Computed values

| Compound | Symmetry | System | Method | Result |
|---|---|---|---|---|
| AgZn3 | P63/mmc | - | G0W0 from r2SCAN | G0W0 quasiparticle lifetime of electrons 2 eV above the Fermi level 23.7 fs; electron IMFP at 2 eV (G0W0) 23.9 nm; electron IMFP at 5 eV (G0W0) 4.9 nm; G0W0 quasiparticle lifetime of holes 2 eV below the Fermi level 12.7 fs; G0W0 hole inelastic mean free path at 2 eV 15.6 nm |
| rock-salt InSe | Fm-3m | - | G0W0 from r2SCAN | G0W0 quasiparticle lifetime of electrons 2 eV above the Fermi level 8.1 fs; electron IMFP at 2 eV (G0W0) 6.9 nm; electron IMFP at 5 eV (G0W0) 1.7 nm; G0W0 quasiparticle lifetime of holes 2 eV below the Fermi level 9.0 fs; G0W0 hole inelastic mean free path at 2 eV 6.4 nm |
| Sb5Te4 | P-3m1 | start: r²SCAN | G0W0 from r2SCAN | G0W0 quasiparticle lifetime of electrons 2 eV above the Fermi level 6.7 fs; electron IMFP at 2 eV (G0W0) 4.7 nm; G0W0 quasiparticle lifetime of holes 2 eV below the Fermi level 12.7 fs; G0W0 hole inelastic mean free path at 2 eV 8.3 nm; electron IMFP at 5 eV (G0W0) 2.0 nm |